DFT results

Q: What does r²SCAN give for Ba₂Pd₆AuSb [C2/m, No. 12]?
A: The electronic density of states at the Fermi level N(E_F) is 0.33 per eV per atom.

Task: estimate the PET-OMat-S (machine-learned potential) result for MgBeZn₂S₄ [R3m, No. 160] (remark: without LO-TO splitting).
Answer: highest optical phonon frequency at Γ 585 cm^-1

Task: estimate the r²SCAN+rVV10 result for Th₃O₂S₃ [I4/mmm, No. 139].
Answer: cell volume per atom 21 Å³ per atom

Task: estimate the r²SCAN shifted to the HSE06 gap result for LiCuRhF₆ [C2/c, No. 15].
Answer: static index of refraction (electronic only) 1.76, optical dielectric constant 3.09, refractive index at 589 nm 1.82, long-wavelength Δn 0.083, refractive-index anisotropy at 589 nm 0.116 and Abbe value 14

Q: What does r²SCAN give for ZrMoBC [Cmcm, No. 63]?
A: The cell volume per atom is 12 Å³ per atom.

Q: What does r²SCAN with HSE06's shift give for amorphous Ge47Te53 oxide (remark: a learned potential made the glass)?
A: The calculated optical band gap (Tauc) is 3.875 eV and the refractive index at 633 nm is 1.968.

Task: estimate the r²SCAN+rVV10 result for Pm-3m TiTc(110) on P-4m2 InGaSb2(100) [zincblende (110)].
Answer: minimum distance across the interface d_min 2.51 Å and dipole potential step across the interface 0.17 eV

Task: estimate the r²SCAN+U shifted to the HSE06 gap result for CoScO₃ perovskite.
Answer: direct absorption onset at α = 1 μm⁻¹ 3.57 eV, calculated onset–gap separation (E_onset − E_gap) 0.21 eV, direct absorption onset at α = 10 μm⁻¹ 3.78 eV, absorption coefficient at 589 nm from direct transitions 0.00 per μm and ideal solar cell efficiency for a 0.5 μm thick absorber with direct absorption only 1.1 %

Task: estimate the r²SCAN+rVV10 result for the TiGa₃(001) [I4/mmm]/K₂Se₃(010) [Cmc2₁] interface (remark: this method failed a lab check: work of separation).
Answer: ideal work of separation 1.91 J/m^2

Q: What does r²SCAN+D3(BJ) give for C₃H₇SbO₂ [P1̄, No. 2]?
A: The cell volume per atom is 12 Å³ per atom.

Q: What does r²SCAN give for SrLaCuGaO5 [Cm]?
A: The dE_g/dP is 2.4 meV/GPa, the calculated band-gap deformation potential dE_g/d ln V is -0.30 eV, the calculated logarithmic volume derivative of the minimum direct bandgap is -0.93 eV, the d ln μ/d ln V of the magnetic moment μ is 0.31 and the bulk modulus is 123 GPa.

Q: What does r²SCAN+U+rVV10 give for CoRe₂O₈ [P3̄m1, No. 164]?
A: The single-layer electron affinity is 4.84 eV, the monolayer total magnetic moment is 3 μB per formula unit, the layer height h from lowest to highest nucleus is 6.86 Å, the strain ε of the layer when freed from the bulk is 0.2 %, the bulk interlayer spacing is 5.90 Å and the minimum interlayer atom–atom distance is 3.16 Å.

Task: estimate the r²SCAN+rVV10 result for Ba₂MnS₃ [Pnma, No. 62] (300 K).
Answer: cubic anharmonic force as a percentage of the harmonic force at classical thermal displacements 20, four-phonon scattering as a percentage of all scattering of heat-carrying phonons 5 and coherences' conductivity κ_C as a percentage of total lattice thermal conductivity 5

Task: estimate the HSE result for C₁₆H₃₂CuN₁₄O₆ [P1̄, No. 2].
Answer: calculated minimum direct band gap 4.17 eV

Task: estimate the HSE result for CoRuF6 [R-3].
Answer: calculated band gap 2.4 eV

Task: estimate the r²SCAN result for PdSn [Pnma].
Answer: ħω_p 5.15 eV, square root of the mean-square Fermi velocity 9.02 ×10⁵ m/s, bulk resistivity × electron mean free path 17.4 ×10⁻¹⁶ Ω m², smallest intraband plasma frequency 4.64 eV, maximum Drude plasma frequency 5.54 eV and resistivity–mean free path product along the best axis 15.6 ×10⁻¹⁶ Ω m²